Calculated properties

We ran DFT (PBE) on tetragonal WSi2 (space group I4/mmm) and found that its incompressibility is 219 GPa. In the lab, WSi2 (I4/mmm) shows a bulk modulus of 222 GPa. When Ca2Mg3Cu2 (space group C2/m) is calculated with PET-OMat-S (machine-learned potential), the incompressibility is 38 GPa. We ran DFT (r2SCAN) on Dy3Co6Sn5 (space group Immm) and found that its incompressibility is 102 GPa. When GeVO2 (space group C2/m) is calculated with r2SCAN+U, the incompressibility is 132 GPa. We ran DFT (PBEsol) on VMoSi2Ge2 (space group Aem2) and found that its incompressibility is 182 GPa. When La2SiAs (space group Cmcm) is calculated with DFT (r2SCAN), the incompressibility is 66 GPa. When FeI3 (space group P-31m) is calculated with r2SCAN+rVV10, the incompressibility is 14 GPa. When Rh3CuIn4 (space group I4/mmm) is calculated with DFT (r2SCAN), the incompressibility is 148 GPa. We ran r2SCAN+rVV10 on Y6AuTe3Se2 (space group C2/m) and found that its incompressibility is 66 GPa. We ran rev-vdW-DF2 on pyrite-type NiS2 (space group Pa-3) and found that its incompressibility is 103 GPa. In the lab, it shows a bulk modulus of 109 GPa (vaesite, isothermal, linear P-V fit to 4 GPa, static compression). When CoSi2P3 (space group Imm2) is calculated with DFT (PBEsol), the incompressibility is 116 GPa. We ran r2SCAN+rVV10 on Ga6Te5Se (space group Cmc2_1) and found that its incompressibility is 26 GPa. When Mn3SiC (space group Cmcm) is calculated with DFT (r2SCAN), the incompressibility is 187 GPa. We ran DFT (r2SCAN) on NiIn2 (space group Fm-3m) and found that its incompressibility is 92 GPa. We ran EAM (force field) on TiTaMo2 (space group F-43m) and found that its incompressibility is 208 GPa. When SrNb7O9 (space group P4/mmm) is calculated with DFT (r2SCAN), the incompressibility is 216 GPa. We ran DFT (r2SCAN) on Sc4NiCu2Ga (space group R-3m) and found that its incompressibility is 98 GPa. When TaW5Mo6 (space group Immm) is calculated with DFT (r2SCAN), the incompressibility is 288 GPa. We ran r2SCAN+U on Mn(CO3)2 (space group P2_1/c) and found that its incompressibility is 54 GPa. We ran DFT (r2SCAN) on Ti(TeO3)2 (space group P2_1/c) and found that its incompressibility is 42 GPa. When cubic CsVF3 is calculated with PBEsol+D3(BJ)-ATM, the incompressibility is 81 GPa. We ran DFT (r2SCAN) on Ni6SnSe2 (space group I4mm) and found that its incompressibility is 129 GPa. When Ca2Ti6O11N2 (space group Cm) is calculated with DFT (r2SCAN), the incompressibility is 135 GPa. When HfMgTi2Bi2 (space group I4mm) is calculated with SevenNet-0 (machine-learned potential), the incompressibility is 63 GPa.